| Compound | Space group | Method | γ [mJ/(mol K²)] |
|---|---|---|---|
| ReRu3 | P63/mmc | PBEsol+DMFT | 6.348 |
| V3Pt5 | Amm2 | PBEsol+DMFT | 29.376 |
| IrNiSi | P4/nmm | PBEsol+DMFT | 7.326 |
| Ir4Ni5 | I4/mmm | PBEsol+DMFT | 47.007 |